BiAsN (#8) by r²SCAN+rVV10 and r²SCAN (remark: signs depend on the cell's orientation) -> piezoelectric polarisation per unit strain, e31 0.01 C/m2, piezoelectric polarisation per unit strain, e32 -0.01 C/m2, piezoelectric polarisation per unit strain, e33 0.04 C/m2, piezoelectric polarisation per unit strain, e35 -0.04 C/m2
NH₄In(C₂O₄)₂·2H₂O (#180) by r²SCAN+rVV10 and r²SCAN (remark: signs depend on the cell's orientation) -> piezoelectric polarisation per unit strain, e14 0.04 C/m2